Task: estimate the r2SCAN+rVV10 result for Br6 Cs1 Li1 Tc1 in #149.
Answer: Li NQCC (absolute value) 0.0097 MHz, highest Li NQR frequency 0.0048 MHz, electric field gradient V_zz at Tc -0.018 ×10²¹ V/m², η_Q(Tc) 0.75, Tc NQCC (absolute value) 0.057 MHz and highest Tc NQR frequency 0.009 MHz

Q: What does r2SCAN+U give for Fe17 O18 in #2?
A: The elastic modulus c44 is 66.2 GPa, the elastic modulus c55 is 64.6 GPa, the elastic modulus c66 is 61.4 GPa, the elastic modulus c14 is 1.4 GPa, the elastic modulus c15 is -8.9 GPa and the elastic modulus c16 is -10.7 GPa.